First-principles data

HSE gives Ba2SO (#12) (P2/m order with 25% unlike pairs) (remark: doubtful: a label or description may not fit the structure that was computed) an energy per atom referenced to the Pnnm atomic arrangement of -14.67 meV per atom.